DFT results

At the r2SCAN level, Ni5Zn4Ga (space group P4/mmm) shows an abs. cross section per particle volume (small sphere in water, 400–700 nm) of 26 μm²/μm³ and an abs. cross section per particle volume (small sphere in water, 700–1350 nm) of 5.7 μm²/μm³.